enargite Cu<sub>3</sub>AsS<sub>4</sub>(110) on top of cubic ScN(100) | r²SCAN+rVV10 with HSE06 band edges | valence band offset ΔE<sub>v</sub> (positive if lower in ScN) -0.44 eV | conduction band offset ΔE<sub>c</sub> (positive if lower in ScN) -0.39 eV
TaCo<sub>2</sub>B<sub>4</sub> (space group Immm), (112) face, NSP calculation | r²SCAN | work function 4.87 eV